Calculated properties

Within r2SCAN+rVV10, thallium(I) fluoride (TlF) (space group I-43d) is found to have a ρ_calc of 7.34 g/cc and an E_coh of 3.32 eV per atom. Experiment gives TlF (Pbcm) a density of 8.2 g/cm³ and a cohesive energy of 582 kJ/mol (heats of formation).
Within r²SCAN, UTiNb2O10 (space group Fddd) is found to have a ρ_calc of 5.50 g/cc, a decomposition energy ΔEd (compound minus competing phases) of -7 meV atom⁻¹ and an E_coh of 6.77 eV per atom.
CaGd2TlN (space group P4/mmm) was studied in r²SCAN, where its ρ_calc equals 8.24 g/cc, its decomposition energy ΔEd (compound minus competing phases) equals 0 meV atom⁻¹, its E_coh equals 4.40 eV per atom and its electronic DOS g(EF) equals 0.09 per eV per atom.
Within vdW-DF-cx, Sb2OSe2 (space group C2) is found to have a ρ_calc of 6.10 g/cc and an electronic DOS g(EF) of 0.00 per eV per atom.
Within r²SCAN, AlB2-type uranium diboride is found to have a ρ_calc of 12.90 g/cc, a decomposition energy ΔEd (compound minus competing phases) of -128 meV atom⁻¹, an E_coh of 6.55 eV per atom and an electronic DOS g(EF) of 0.66 per eV per atom. Experimentally, UB2 (P6/mmm) has a density of 12.69 g/cm³ (hexagonal, theoretical density) and a cohesive energy of 430.3 kcal/mol (derived from the formation enthalpy).
Cs3BiO4 (space group Pnma) was studied in r2SCAN+rVV10, where its ρ_calc equals 5.40 g/cc, its decomposition energy ΔEd (compound minus competing phases) equals 20 meV atom⁻¹ and its E_coh equals 3.48 eV per atom.
Au2Ga2Sb (space group I4/mmm) was studied in r²SCAN, where its ρ_calc equals 11.01 g/cc, its decomposition energy ΔEd (compound minus competing phases) equals 158 meV atom⁻¹, its E_coh equals 3.05 eV per atom and its electronic DOS g(EF) equals 0.33 per eV per atom.
Sm2MgCu2 (space group P4/mbm) was studied in r²SCAN, where its ρ_calc equals 6.70 g/cc and its electronic DOS g(EF) equals 0.87 per eV per atom.
ScTi2Al (space group I4/mmm) was studied in PBE, where its ρ_calc equals 3.82 g/cc, its decomposition energy ΔEd (compound minus competing phases) equals 109 meV atom⁻¹, its E_coh equals 4.70 eV per atom and its electronic DOS g(EF) equals 1.30 per eV per atom.
Within r2SCAN+U, MgVF4 (space group I41md) is found to have a ρ_calc of 3.58 g/cc and a decomposition energy ΔEd (compound minus competing phases) of 5 meV atom⁻¹.
Ag4BrCl3 (space group Pm-3m) was studied in PBEsol, where its ρ_calc equals 6.140 g/cc, its average nearest-neighbor distance equals 2.754 Å, its lattice constant a equals 5.507 Å, its average bond length from Cl to its 6 closest atoms equals 2.754 Å and its average bond length from Br to its 6 closest atoms equals 2.754 Å.
cobalt(II) chloride (CoCl2) (space group Pa-3) was studied in PBE, where its ρ_calc equals 3.89 g/cc, its decomposition energy ΔEd (compound minus competing phases) equals 179 meV atom⁻¹ and its E_coh equals 3.06 eV per atom. When CoCl2 (R-3m) is measured, the cohesive energy is 3.47 eV per atom. When CoCl2 (hexagonal, R-3m) is measured, the density is 3.36 g/cm³ (298 K).
Li4CrN3 (space group Ibca) was studied in r²SCAN, where its ρ_calc equals 2.73 g/cc, its decomposition energy ΔEd (compound minus competing phases) equals 55 meV atom⁻¹ and its E_coh equals 3.76 eV per atom.
Within r2SCAN+rVV10, Na2(HF2)F2 (space group P2/m) is found to have a ρ_calc of 2.29 g/cc, a decomposition energy ΔEd (compound minus competing phases) of 45 meV atom⁻¹ and an E_coh of 3.36 eV per atom.
Within r2SCAN+rVV10, CsTaB2O6 (space group Pmn21) is found to have a ρ_calc of 4.98 g/cc, a decomposition energy ΔEd (compound minus competing phases) of -20 meV atom⁻¹ and an E_coh of 6.70 eV per atom.
AcIrB (space group Cmce) was studied in r²SCAN, where its ρ_calc equals 11.62 g/cc, its decomposition energy ΔEd (compound minus competing phases) equals 39 meV atom⁻¹, its E_coh equals 6.30 eV per atom and its electronic DOS g(EF) equals 0.32 per eV per atom.
Pb7Hg3S10 (space group C2/m) was studied in r2SCAN+rVV10, where its ρ_calc equals 7.54 g/cc, its decomposition energy ΔEd (compound minus competing phases) equals 18 meV atom⁻¹ and its E_coh equals 3.26 eV per atom.
Cs5Co2O6Br2 (space group Pm) was studied in r2SCAN+U+rVV10, where its ρ_calc equals 4.22 g/cc.
Within r²SCAN, CsLi3Hg2S4 (space group I-4m2) is found to have a ρ_calc of 4.91 g/cc, a decomposition energy ΔEd (compound minus competing phases) of 38 meV atom⁻¹ and an E_coh of 2.81 eV per atom.
NaTl3 (space group P6/mmm) was studied in r²SCAN, where its ρ_calc equals 8.94 g/cc, its E_coh equals 1.87 eV per atom and its electronic DOS g(EF) equals 0.456 per eV per atom.
AlHTe (space group Fdd2) was studied in r²SCAN, where its ρ_calc equals 3.30 g/cc and its E_coh equals 2.99 eV per atom.
Within r²SCAN, CaScSi (space group I4/mmm) is found to have a ρ_calc of 2.57 g/cc, an E_coh of 4.18 eV per atom and an electronic DOS g(EF) of 0.433 per eV per atom.
LiB2F7 (space group P21) was studied in PBE, where its ρ_calc equals 2.02 g/cc, its decomposition energy ΔEd (compound minus competing phases) equals 7 meV atom⁻¹ and its E_coh equals 5.13 eV per atom.
LiMgCuBe3 (space group P6_3mc) was studied in r²SCAN, where its ρ_calc equals 2.91 g/cc, its decomposition energy ΔEd (compound minus competing phases) equals 90 meV atom⁻¹, its E_coh equals 3.10 eV per atom and its electronic DOS g(EF) equals 0.25 per eV per atom.